First-principles data

Within SevenNet-0+D3(BJ) (machine-learned potential), In4Al2AsPSb4 (C2) is found to have a unit cell volume (Z = 2) of 719.1 Å³.

Within optB86b-vdW, tetragonal trilithium phosphate (I-42m, #121) is found to have a volume of the conventional unit cell (Z = 2) of 155.0 Å³.

Within r²SCAN, K2PdF3Cl (Amm2) is found to have a cell volume V (Z = 2) of 275.2 Å³.

Within MACE-MPA-0 (machine-learned potential), hexagonal InAlO3 (P63/mmc, #194) is found to have a conventional cell volume (Z = 2) of 122.8 Å³.

La3YLu2O9 (P3m1) was studied in PBEsol, where its unit cell volume equals 215.6 Å³ and its number of atoms in the cell equals 15.

orthorhombic BAsH5Br (Cmc21, #36) was studied in HSE06+D3, where its cell volume V equals 493.8 Å³, its number of atoms in the cell equals 32 and its volume per atom equals 15.43 Å³.

monoclinic Cu2BaO3 (P2/m, #10) was studied in OFR2, where its unit-cell volume (6 atoms) equals 87.84 Å³ and its volume per atom equals 14.64 Å³.

Within r²SCAN+rVV10, Sr2ZnSi2O7 (P-421m) is found to have a cell volume (24 atoms) of 327.4 Å³.

orthorhombic IrLaS3 (Pnma, #62) was studied in r²SCAN, where its cell volume V equals 393.4 Å³ and its number of formula units Z equals 4.

tetragonal InAuNi2 (I-4m2, #119) was studied in PBEsol, where its unit cell volume equals 113.8 Å³ and its number of formula units Z equals 2.

cubic PtY (Pm-3m, #221) was studied in PBE, where its unit cell volume equals 42.88 Å³ and its number of atoms in the cell equals 2.

tavorite-type basic iron sulfate was studied in r²SCAN+U, where its unit-cell volume equals 341.1 Å³ and its number of atoms in the cell equals 32.